DFT-r2SCAN gives Ti3CrGa2C2 in P3m1 a d ln μ/d ln V of the magnetic moment μ of 2.56 and a bulk modulus under hydrostatic loading of 145 GPa. DFT-r2SCAN gives MoFePt4 in C2/m a d ln μ/d ln V of the magnetic moment μ of 0.76 and a bulk modulus under hydrostatic loading of 258 GPa. DFT-r2SCAN gives Eu2O2(CN2) in P-3m1 a d ln μ/d ln V of the magnetic moment μ of 0.19 and a bulk modulus under hydrostatic loading of 108 GPa. r2SCAN+rVV10 gives C6ON2S4F in Cmc21 a d ln μ/d ln V of the magnetic moment μ of 5.27 and a bulk modulus under hydrostatic loading of 18.7 GPa. r2SCAN+U gives CeCu3Cr4O12 in Im-3 a d ln μ/d ln V of the magnetic moment μ of 0.37 and a bulk modulus under hydrostatic loading of 228 GPa. DFT-r2SCAN gives Ni2RhIr in Cm a d ln μ/d ln V of the magnetic moment μ of 12.9 and a bulk modulus under hydrostatic loading of 228 GPa. DFT-r2SCAN gives V3PdPt12 in P4/mmm a d ln μ/d ln V of the magnetic moment μ of 1.91 and a bulk modulus under hydrostatic loading of 250 GPa. DFT-r2SCAN gives CoPd2Se2 in Ibam a d ln μ/d ln V of the magnetic moment μ of 6.17 and a bulk modulus under hydrostatic loading of 108 GPa.